When tetragonal Ni2O(PO4) (I41/amd) is calculated with PBEsol+DMFT at 600 K, the minimum of the magnetic-ion character at the VBM and at the CBM (DMFT, 0 if gapless or if the gap is set by a wide band) is 0.00 %.
We ran DFT (PBEsol) on tetragonal Mg3ZrRh4 (P4/mmm) (remark: without LO-TO splitting) and found that its top zone-centre optical mode is 333 cm-1.
When anatase-type tin dioxide is calculated with r²SCAN0, the calculated energy gap is 4.55 eV. When SnO2 (P42/mnm) is measured, the band gap is 3.6 eV (n-type).
We ran hybrid DFT (HSE06) on the Va_O-Sr_Hf associate in m-hafnium oxide and found that its Eb for Fermi level in the middle of the gap (energy cost of separating the pair) is 1.98 eV and its Eb for Fermi level at the conduction band minimum (energy cost of separating the pair) is -0.06 eV.
We ran r²SCAN+rVV10 on orthorhombic copper antimony ditelluride (Pnma) and found that its me*[100] is 0.24 mₑ, its electron effective mass along the b axis is 0.46 mₑ and its electron effective mass along [001] is 0.53 mₑ.
We ran DFT (r2SCAN) on trigonal SrCa2N2 (P-3m1) and found that its mh (∥ ab) is 1.4 mₑ and its effective hole mass along the crystallographic c axis is 2.8 mₑ.
We ran DFT (r2SCAN) on orthorhombic BaCr2S4 (Pmmn) and found that its frequency of the highest phonon mode is 370 cm-1, its mean phonon frequency is 222 cm-1, its first-moment Debye temperature is 426 K, its max. phononic bandgap width is 0 cm-1, its zero-point energy (ZPE) is 41.3 meV/atom and its specific heat cv at 298 K is 0.424 J g⁻¹ K⁻¹.
When SrRhRuO6 (P312) is calculated with r²SCAN + spin-orbit coupling, the mL(Rh) with spins along the c direction is 0.038 Bohr magnetons, the mL(O) with spins along the c direction is -0.002 Bohr magnetons, the Rh orbital magnetic moment (spin quantization axis along [1 −1 0]) is 0.066 Bohr magnetons and the O orbital magnetic moment (spin quantization axis along [1 −1 0]) is -0.003 Bohr magnetons.